Calculated properties

formula, space group, case, functional, theoretical band gap [eV]
BaGe0.875Si0.125O3, "P2_12_12_1, #19", random alloy, HSE, 5.51
C11H16BrClNOPt, P-1, -, HSE, 3.54